r2SCAN meta-GGA gives Zn₂Cu₂Mg₃P₄ (101̄1) (P3̄m1) (Mg termination above Cu, P and P) an isotropic surface stress f (tensile positive) of -0.8 N/m. r2SCAN meta-GGA predicts that La₃CaO₄Se₃ (100) (Amm2) (half a layer of LaOSe termination above LaO) has an isotropic surface stress f (tensile positive) of 1.0 N/m. r2SCAN meta-GGA predicts that the (10-11) surface of LaGaN (R-3m) (ending in Ga over N) has an isotropic surface stress f (tensile positive) of 1.5 N/m. r2SCAN+rVV10 gives ScYSrTe₄ (001) (P2/m) (half a layer of Sr termination above 2 Te) an isotropic surface stress f (tensile positive) of -0.1 N/m. r2SCAN meta-GGA predicts that ZrBa₄O₆ (112̄0) (R3̄c) (2 Ba termination above 2 O) has an isotropic surface stress f (tensile positive) of 0.5 N/m. r2SCAN meta-GGA predicts that SnFeZnO₄ (101) (Imma) (half a layer of Fe termination above Zn) has an isotropic surface stress f (tensile positive) of -0.7 N/m. r2SCAN meta-GGA gives the (101) surface of Fe4Ir (I4/m) (ending in Fe over Fe and Ir) an isotropic surface stress f (tensile positive) of 3.2 N/m. r2SCAN meta-GGA gives the (001) surface of Sc4RuPt3 (P4/mmm) (ending in half a plane of Pt over Sc, Pt, Sc and Ru) an isotropic surface stress f (tensile positive) of 1.8 N/m.